crystal & symmetry & theory & result \\
\hline
CsTlCu2Br4 & I222 & r2SCAN & unit cell volume (16 atoms) 557.4 Å³ \\
RuCo$_2$Cu & Cm, monoclinic & SevenNet-0 (machine-learned potential) & unit cell volume 95.52 Å³; number of formula units Z 2 \\
Ge$_2$Se$_3$ & P-31m, trigonal & optB86b-vdW & volume of the conventional unit cell (10 atoms) 275.6 Å³ \\
Hf3Zr3P2As2 & Cm & HISS & unit-cell volume 391.2 Å³; number of formula units Z 2 \\
CaB$_4$ & P4/mbm, tetragonal & LDA & volume of the unit cell (20 atoms) 199.8 Å³; volume per atom 9.990 Å³ \\
YWO$_4$ & Cmmm, orthorhombic & r2SCAN+U & volume of the unit cell (12 atoms) 156.8 Å³ \\
Ni$_4$Cu$_3$Si & I4/mmm, tetragonal & r2SCAN & volume of the unit cell 172.6 Å³; number of formula units Z 2 \\
Rh$_3$Pt$_2$Ni & C2/m, monoclinic & r2SCAN & unit cell volume 167.0 Å³; number of atoms in the cell 12 \\
CsCuAl$_2$S$_4$ & Pma2, orthorhombic & HSE06 & unit cell volume 432.2 Å³; number of formula units Z 2; volume per atom 27.01 Å³ \\
Nb$_5$S & Amm2, orthorhombic & PBE & cell volume (12 atoms) 209.2 Å³ \\
LiCuAg$_6$O$_4$ & I222, orthorhombic & MACE-MPA-0 (machine-learned potential) & unit cell volume 353.9 Å³; number of formula units Z 2; volume per atom 14.74 Å³ \\
V$_3$PtSi$_4$ & Pm, monoclinic & PET-OMat-S (machine-learned potential) & unit-cell volume (Z = 1) 108.6 Å³ \\
K$_2$PtPb & Cmcm, orthorhombic & r2SCAN+rVV10 & unit cell volume 503.8 Å³; number of atoms in the cell 16; volume per atom 31.49 Å³ \\
Pt3NiGeSi3 & Pm & PBEsol & conventional cell volume (8 atoms) 115.7 Å³; volume per atom 14.47 Å³ \\
Pb2Ac2O7 & P21 & r2SCAN+rVV10 & unit cell volume 691.2 Å³; number of atoms in the cell 44 \\
Ca$_2$AsI & Fd-3m, cubic & HSE06 & conventional cell volume (Z = 16) 1979 Å³; volume per atom 30.92 Å³ \\
Cr$_4$RuPt & F-43m, cubic & r2SCAN & conventional cell volume 294.5 Å³; number of atoms in the cell 24 \\
Ac$_3$BiTe$_6$ & R-3c, rhombohedral & r2SCAN+rVV10 & volume of the unit cell (hexagonal axes, Z = 6) 2179 Å³ \\
Cr$_2$NbN$_3$ & Immm, orthorhombic & MACE-MPA-0 (machine-learned potential) & volume of the unit cell (12 atoms) 113.5 Å³; volume per atom 9.461 Å³ \\
Zr3Nb3Au2 & R32 & PBEsol & unit cell volume (hexagonal axes) 447.8 Å³; number of formula units Z 3 \\
KSr7Ir4Ta4O24 & R3 & r2SCAN & conventional cell volume (hexagonal axes) 1511 Å³; number of formula units Z 3; volume per atom 12.59 Å³ \\
Ca2SnBi & P4/mmm & BEEF-vdW & unit cell volume (4 atoms) 122.9 Å³; volume per atom 30.74 Å³ \\
Fe$_5$Al$_2$ & R-3m, rhombohedral & r2SCAN & unit cell volume (hexagonal axes, Z = 3) 255.8 Å³ \\
LuBi$_2$O$_4$Cl & P4/mmm, tetragonal & PBE+U & unit cell volume 135.8 Å³; number of formula units Z 1 \\
FeIr & R-3m, rhombohedral & r2SCAN & unit cell volume (hexagonal axes) 79.86 Å³; number of atoms in the cell 6 \\
Na2MnTe2 & Ibam & r2SCAN+rVV10 & conventional cell volume 574.2 Å³; number of atoms in the cell 20 \\
ordered Ga$_{0.5}$Al$_{0.5}$Sb & R3m, rhombohedral & r2SCAN+rVV10 & volume of the conventional unit cell (hexagonal axes, 12 atoms) 346.0 Å³ \\
hexagonal Pr$_2$O$_3$ & - & vdW-DF3-opt2 & cell volume (Z = 1) 78.95 Å³ \\
C$_{18}$H$_8$N$_4$O$_2$ & C2/m, monoclinic & rVV10 & volume of the unit cell 613.5 Å³; number of atoms in the cell 64; volume per atom 9.587 Å³ \\
RbZnAs & P6$_3$/mmc, hexagonal & r2SCAN & unit cell volume (6 atoms) 170.0 Å³ \\
Ni2SiAs & Pmn21 & r2SCAN & unit cell volume (Z = 2) 105.0 Å³; volume per atom 13.13 Å³ \\
Cd$_2$STe & P-4m2, tetragonal & Stillinger-Weber (force field) & volume of the unit cell 116.5 Å³; number of formula units Z 1; volume per atom 29.13 Å³ \\